Compound, Space group, Functional, per-atom electron population of the occupied N(2p) states, Centroid of the occupied N 2p PDOS (E_VBM = 0) [eV], per-atom electron population of the occupied H(1s) states, Centroid of the occupied H 1s PDOS (E_VBM = 0) [eV], per-atom electron population of the occupied S(3p) states, Centroid of the occupied S 3p PDOS (E_VBM = 0) [eV]
C4H6FKN2O6S, P-1, r²SCAN+rVV10, 3.8, -5.24, 0.5, -6.09, 1.5, -5.98